Calculated properties

triclinic Ag2RhV2S6 [P-1] by r²SCAN => occupation n_4d per Ag atom 9.8, normalized first moment of the occupied Ag 4d projected density of states about the VBM -3.73 eV, occupation n_4d per Rh atom 7.8, normalized first moment of the occupied Rh 4d projected density of states about the VBM -2.94 eV, occupation n_3d per V atom 3.7, normalized first moment of the occupied V 3d projected density of states about the VBM -2.14 eV
tetragonal La2RhIrGa [P4/nmm] by r²SCAN => occupation n_5d per Ir atom 8.1, occupied Ir 5d band centre relative to EF -2.25 eV, occupation n_4s per Ga atom 1.2, occupied Ga 4s band centre relative to EF -6.61 eV, occupation n_4p per Ga atom 2.1, occupied Ga 4p band centre relative to EF -2.36 eV